First-principles data

MgRhCuSn (F-43m) / r²SCAN / bulk modulus K 129 GPa
In2AlGaB2N6 (P1) / GGA-PBEsol / bulk modulus K 164 GPa